Computed values

At the PBEsol level, Mn6SiSnC2 [P4/mmm] (remark: another spin order may be lower) shows a total spin moment of 5.61 μB/formula unit.
According to r2SCAN+rVV10, Rb2Li4VSbS8 [P-42m] has a total spin moment of 0.00 μB/formula unit.
According to r2SCAN+rVV10, ε-TiH2 [I4/mmm] has a total spin moment of 0.00 μB/formula unit.
At the r2SCAN+rVV10 level, Ba2InBiAs [P21/m] shows a total spin moment of 0.42 μB/formula unit.
At the r2SCAN level, Y3O4F [Cc] shows a total spin moment of 0.00 μB/formula unit.
According to r2SCAN, Tl2Mg12Cd4InAlSe18 [P1] has a total spin moment of 0.00 μB/formula unit.
At the r2SCAN+D4 level, YSCl [Pnma] shows a total spin moment of 0.00 μB/formula unit.
According to r2SCAN, cerium cobalt silicide (CeCo2Si2) [I4/mmm] has a total spin moment of 0.42 μB/formula unit.
According to r2SCAN+SOC, SrVSb2 [R-3m] (remark: another spin order may be lower) has a total spin moment of 1.50 μB/formula unit.
At the PBE level, sodium cobalt hafnium oxide (Na2CoHfO4) [C2/m] (remark: another spin order may be lower) shows a total spin moment of 3.00 μB/formula unit.
At the PBE level, RuFeCl6 [R3] (remark: another spin order may be lower) shows a total spin moment of 6.0 μB/formula unit.
According to LDA, 4H-gallium arsenide [P63mc] has a total spin moment of 0.00 μB/formula unit.
According to PBE+U, silver lead chromium fluoride (AgPbCr2F9) [C2/c] has a total spin moment of 0.00 μB/formula unit.
According to r2SCAN, tantalum rhodium germanide (TaRh3Ge3) [P1] has a total spin moment of 0.00 μB/formula unit.
According to PBE, thulium nickel germanide (TmNiGe2) [Immm] (remark: 4f moments left out) has a total spin moment of 0.00 μB/formula unit.
At the AM05 level, UFeGa [P-62m] shows a total spin moment of 0.21 μB/formula unit.
At the r2SCAN level, magnesium palladium antimonide (Mg2PdSb) [F-43m] shows a total spin moment of 0.00 μB/formula unit.
According to r2SCAN+U, yttrium copper palladium oxide (YCu3Pd4O12) [Im-3] has a total spin moment of 3.22 μB/formula unit.
At the r2SCAN level, YIr2P [I41/amd] shows a total spin moment of 0.00 μB/formula unit.
According to r2SCAN, TlSbP2S6 [P21] has a total spin moment of 0.00 μB/formula unit.
According to vdW-DF-C09, TiZrSeO5 [Pm] has a total spin moment of 0.00 μB/formula unit.
At the r2SCAN level, GeSiB5 [C2] shows a total spin moment of 0.00 μB/formula unit.
According to r2SCAN, BaB3N3F2 [P-3] has a total spin moment of 0.00 μB/formula unit.
According to r2SCANh, Zr8O7Se8S [R3] has a total spin moment of 0.00 μB/formula unit.